[DFT (r2SCAN)] VNiPt₂ (I4/mmm, #139): largest atomic moment = 1.04 μB, magnetisation = 0.00 T, size of the spin polarisation at Fermi level = 0.00 %, lead of parallel spins over the best other order = -23.5 meV per magnetic atom
[DFT (PBEsol)] Nb₁₅Rh (Pm3̄m, #221), Sc-for-Nb substitution (site 4 of 4), on 1 of 30 sublattice sites: density of states within about 0.4 eV of the Fermi level = 1.144 states/eV per atom
[DFT (r2SCAN)] Sc₆P₅Se (C2/m, #12): bulk modulus = 101 GPa
[DFT (LDA)] C₄H₅ClN₂O₄ (P2₁/c, #14), at p = 3 GPa: mean electron effective mass = 2.87 m_e
[r2SCAN+rVV10 with HSE06 band edges] AcH₂(110)/Ca₂SnO₄(010) stack (remark: this method failed a lab check: a barrier's change between two metals on one substrate): electron barrier = 0.97 eV, hole barrier = 3.51 eV
[r2SCAN+U] SrCoTeO₅ (C2/c, #15): mean electron effective mass = 0.50 m_e
[hybrid DFT (HSE06)] α-quartz SiO2 (P3221), As on Si's site next to Ge on Si's site: binding energy (positive if they attract) (Fermi level at the valence band's top) = 0.08 eV, binding energy (positive if they attract) (Fermi level at mid-gap) = 0.08 eV, binding energy (positive if they attract) (between neutral defects) = 0.09 eV
[DFT (r2SCAN)] SrIr₂GaGe (P4/nmm, #129): absorption of a small sphere in water (400 to 700 nm) = 17 μm²/μm³, absorption of a small sphere in water (700 to 1350 nm) = 5.5 μm²/μm³